Cs2Ba3GeCl4 in Cmmm / HSEsol / unit cell volume: 630.0 Å³ / number of formula units Z: 2 / volume per atom: 31.50 Å³
CrB-type YGe in Cmcm / r2SCAN+D3(BJ)+SOC / conventional cell volume (Z = 4): 179.0 Å³